First-principles data

CsGeClI2 in Pmm2, no. 25; PET-MAD-S 1.6 (machine-learned potential); volume of the unit cell 409.9 Å³; number of atoms in the cell 10
TmIn3 in Pm-3m, no. 221; optB88-vdW; unit cell volume (Z = 1) 97.96 Å³; volume per atom 24.49 Å³
fcc Pt; GGA-PBE; unit cell volume (4 atoms) 62.46 Å³
CaB2S4 in I-4, no. 82; r²SCAN; cell volume 249.9 Å³; number of atoms in the cell 14
CuCN in P6mm; BLYP (remark: doubtful: it relaxed to a cell whose proportions differ from the given one's by over 8%); unit cell volume (3 atoms) 58.54 Å³
Ca2Ni3Be in R-3m, no. 166; r²SCAN; volume of the conventional unit cell (hexagonal axes, Z = 3) 267.5 Å³
PrRuSi in P4/nmm, no. 129; r²SCAN; volume of the conventional unit cell 125.7 Å³; number of atoms in the cell 6; volume per atom 20.95 Å³
K2NaNi3O6 in C2/m, no. 12; r2SCAN+U; unit cell volume 266.6 Å³; number of atoms in the cell 24; volume per atom 11.11 Å³
YAlC in Cmcm, no. 63; vdW-DF3-opt2; unit cell volume 193.7 Å³; number of atoms in the cell 12
Mn3SiC in I4/mcm; GGA-PBE; unit cell volume 212.2 Å³; number of atoms in the cell 20
Re4Os5Pd in Amm2; r²SCAN; unit-cell volume 285.6 Å³; number of formula units Z 2; volume per atom 14.28 Å³
InGa2Te4 in I-42m, no. 121; r²SCAN; volume of the conventional unit cell 477.0 Å³; number of formula units Z 2; volume per atom 34.07 Å³